DFT results

crystal  space group  functional  result
Al1 V1 W1  I4mm  r²SCAN+SOC  volume of the unit cell (6 atoms) 88.27 Å³
molybdenum diboride  Pmmn  DFT-PBEsol  volume of the unit cell 56.24 Å³; number of formula units Z 2; volume per atom 9.374 Å³
Lu7HfW11SbO48  P1  DFT (r2SCAN)  volume of the unit cell 1356 Å³; number of formula units Z 1
mercury selenide  Cmc2<sub>1</sub>  DFT-PBEsol  volume of the unit cell 230.9 Å³; number of atoms in the cell 8
I1 Ir1 Te1  Pmmn  r²SCAN+D4  volume of the unit cell (Z = 2) 173.6 Å³; volume per atom 28.93 Å³
Ga1 La2 Na1 S5  Cmc2<sub>1</sub>  DFT (r2SCAN)  volume of the unit cell (Z = 4) 812.5 Å³; volume per atom 22.57 Å³
SiO2  Ima2  PET-OMAD-S (machine-learned potential)  volume of the unit cell 436.4 Å³; number of formula units Z 8
Fe4 Pd3 Rh1  C2/m  DFT (r2SCAN)  volume of the unit cell 218.6 Å³; number of atoms in the cell 16
CuMg2CoN2  Pmmm  DFT (r2SCAN)  volume of the unit cell (6 atoms) 73.80 Å³
Ca1 Ni2 Si1  R-3m  MS1  volume of the unit cell (hexagonal axes, 12 atoms) 203.6 Å³
In2Al3Sb5  R3m  PET-OMat-S (machine-learned potential)  volume of the unit cell (hexagonal axes) 979.4 Å³; number of formula units Z 3; volume per atom 32.65 Å³
Bi2 Pd3  Cmcm  DFT (r2SCAN)  volume of the unit cell 417.0 Å³; number of formula units Z 4
C1 Ge4 Si3 Sn2  Cm  DFT-PBE  volume of the unit cell 435.4 Å³; number of atoms in the cell 20; volume per atom 21.77 Å³
Ca4 Ge1 Ir4 Si3  R3  DFT (r2SCAN)  volume of the unit cell (hexagonal axes) 768.4 Å³; number of formula units Z 3
Hf1 In1 N2  P4/nmm  PET-MAD-S 1.6 (machine-learned potential)  volume of the unit cell (Z = 2) 98.11 Å³
Fe2 Mn1 Ni3  P4/nmm  PET-OMat-S (machine-learned potential)  volume of the unit cell 135.1 Å³; number of formula units Z 2; volume per atom 11.26 Å³